r2SCAN shifted to the HSE06 gap+SOC predicts that Bi2Ag3K3 in R-3m has a calculated energy difference ΔE (absorption onset minus band gap) of 0.05 eV, an optical absorption edge at 10 μm⁻¹ (direct transitions only) of 1.86 eV, a 589 nm absorption coefficient due to k-conserving transitions of 31 per μm and a photovoltaic efficiency limit of a 0.5 μm film from direct optical transitions of 31.0 %.
r2SCAN+rVV10 with HSE06 band edges gives the yttrium scandate (001)/potassium niobate (010) interface a VBM of YScO3 relative to KNbO3 of 0.51 eV and a CBM of YScO3 relative to KNbO3 of 3.52 eV.
HSE12s predicts that RuCrMo2N4 in P3m1 (4% unlike-species pairs, P3m1 ordering) (remark: doubtful: it includes the strain energy of another functional's geometry) has an energy relative to the P-3m1 ordering with 18% unlike pairs of 98.80 meV atom⁻¹.
SOGGA11 predicts that AuK3SeS in R3c has an average electron effective mass of 0.54 m_0.